DFT results

According to r2SCAN+U+rVV10, Ca2 O8 V3 (C2/m) has a mass per unit volume of 3.87 g/cm³.
According to r2SCAN+rVV10, RbLaO2 (P63/mmc) has a mass per unit volume of 5.46 g/cm³, an E_compound − E_competing phases of -104 meV per atom and an E_coh per atom of 5.55 eV per atom.
According to r2SCAN+rVV10, Ag1 Rh2 Se4 (Fd3̄m) has a mass per unit volume of 7.16 g/cm³, an E_compound − E_competing phases of 28 meV per atom, an E_coh per atom of 4.08 eV per atom and an electronic density of states at the Fermi level N(EF) of 0.72 per eV per atom.
At the r2SCAN meta-GGA level, In1 Sc1 (P4/mmm) shows a mass per unit volume of 5.936 g/cm³, an average nearest-neighbor distance of 3.131 Å, a lattice parameter a of 3.230 Å, a cell length c of 4.284 Å and an average distance from the Sc site to its 12 nearest neighbors of 3.164 Å.
According to r2SCAN+rVV10, Sc1 Se2 Tl1 (R3̄m) has a mass per unit volume of 6.59 g/cm³, an E_compound − E_competing phases of -45 meV per atom and an E_coh per atom of 4.45 eV per atom.
According to r2SCAN+rVV10, Ge3 Pb1 (P4̄m2) has a mass per unit volume of 6.60 g/cm³, an E_compound − E_competing phases of 189 meV per atom, an E_coh per atom of 3.63 eV per atom and an electronic density of states at the Fermi level N(EF) of 0.07 per eV per atom.
At the r2SCAN+rVV10 level, Ga₂O₃-doped SnO₂ glass (18.3 mol% Ga₂O₃) (remark: a learned potential made the glass) shows a dens. of 6.25 g/cm³.
At the r2SCAN meta-GGA level, Au7GaGe2 (Cmmm) shows a mass per unit volume of 13.6 g/cm³.
According to r2SCAN meta-GGA, Ga6AsBi5 (R3) has a mass per unit volume of 7.037 g/cm³, an average nearest-neighbor distance of 2.629 Å, a lattice parameter a of 7.609 Å, a cell length c of 21.72 Å and an average distance from the Bi site to its 4 nearest neighbors of 2.741 Å.
At the r2SCAN+rVV10 level, Cd2 Mg1 Se4 Zn1 (I4̄) shows a mass per unit volume of 5.00 g/cm³, an E_compound − E_competing phases of 12 meV per atom and an E_coh per atom of 3.05 eV per atom.
At the r2SCAN+rVV10 level, C₁₇H₁₁CoN₃O₄ (Pc) shows a mass per unit volume of 1.77 g/cm³.
At the r2SCAN+U level, Al1 Ga1 O3 (R3̄) (spin polarization neglected) shows a mass per unit volume of 5.30 g/cm³.
At the DFT (PBEsol) level, Cu4GaGe3 (R3) shows a mass per unit volume of 7.844 g/cm³, an average nearest-neighbor distance of 2.529 Å, a lattice parameter a of 6.282 Å, a cell length c of 10.07 Å and an average distance from the Cu site to its 13 nearest neighbors of 2.855 Å.
According to r2SCAN meta-GGA, Mo1 S1 Ta1 (P4/nmm) has a mass per unit volume of 9.73 g/cm³, an E_coh per atom of 5.92 eV per atom and an electronic density of states at the Fermi level N(EF) of 0.603 per eV per atom.
According to r2SCAN meta-GGA, Pt1 Ru1 Sc1 Zr1 (F4̄3m) (biaxial ε∥ = -1%, (001) plane) has a mass per unit volume of 10.24 g/cm³, an average nearest-neighbor distance of 2.835 Å, a shortest bond length from Ru to its first coordination sphere of 2.835 Å, a d_max from Ru to its first coordination shell of 2.835 Å and an εzz (z normal to the (001) plane) of 2.312 %.
At the r2SCAN+rVV10 level, B2 O5 Si1 (P3₁21) shows a mass per unit volume of 2.49 g/cm³, an E_compound − E_competing phases of 33 meV per atom and an E_coh per atom of 6.68 eV per atom.
According to r2SCAN meta-GGA, glassy Fe₅₄Co₂₄B₂₂ (remark: a learned potential made the glass) has a mass density ρm of 7.595 g/cm³, a mean coordination number ⟨r⟩ of 12.18, an average bond length of 2.445 Å and a ΔEf of -0.010 eV per atom.
At the r2SCAN+rVV10 level, Ba1 Bi2 Pt1 (P4/nmm) shows a mass per unit volume of 10.02 g/cm³, an E_compound − E_competing phases of 117 meV per atom, an E_coh per atom of 3.97 eV per atom and an electronic density of states at the Fermi level N(EF) of 0.54 per eV per atom.
At the r2SCAN meta-GGA level, In1 Ti3 (P4/mmm) shows a mass per unit volume of 5.908 g/cm³, an average nearest-neighbor distance of 2.836 Å, a lattice parameter a of 3.286 Å, a cell length c of 6.729 Å and an average distance from the Ti site to the atoms in its nearest-neighbour shell of 2.952 Å.
According to DFT (PBEsol), face-centered cubic Pd has a mass per unit volume of 12.15 g/cm³, an E_compound − E_competing phases of 0 meV per atom and an electronic density of states at the Fermi level N(EF) of 2.43 per eV per atom. In the lab, it shows a density of 12 g/cm³ (cubic, 293 K).
At the r2SCAN meta-GGA level, Pd4 Rh1 Sn3 Sr2 (P4̄m2) shows a mass per unit volume of 8.01 g/cm³.
According to r2SCAN+rVV10, Cd5Se4S (P3m1) has a mass per unit volume of 5.45 g/cm³, an E_compound − E_competing phases of 5 meV per atom and an E_coh per atom of 2.79 eV per atom.
According to r2SCAN meta-GGA, MnCo20Al2B7 (Fm-3m) has a mass per unit volume of 7.94 g/cm³, an E_compound − E_competing phases of 44 meV per atom, an E_coh per atom of 5.12 eV per atom and an electronic density of states at the Fermi level N(EF) of 0.45 per eV per atom.
According to r2SCAN+rVV10, Nb₂O₅-doped HfO₂ glass (8.7 mol% Nb₂O₅) (remark: a learned potential made the glass) has a dens. of 8.62 g/cm³.